Computed values

## rhombohedral InSbSe$_2$ (R3m)
r2SCAN+rVV10 results
remark: doubtful
electron effective mass: 0.22 m₀

## rhombohedral Ba$_2$YWO$_6$ (R$\bar{3}$m)
r2SCAN+U results
energy above the hull (EAH): 1 meV/atom
theoretical density: 7.16 g/cm^3

## monoclinic Mg$_2$BrI$_3$ (Pm), +3% uniaxial strain along [010], other dimensions held
r2SCAN+rVV10 results
energy difference ΔE with respect to the unstrained lattice: 4.320 meV/atom
uniaxial stress σ (positive in tension): 1.416 GPa

## Mn2Fe3Al (Cmmm), double counting: fixed, bands: pbesol, kelvin: 600
PBEsol+DMFT at 600 K with a fixed double counting results
magnetic-ion PDOS normalized to the total DOS at the poorer DMFT gap edge (0 when the gap is absent or determined by a wide band): 0.00 %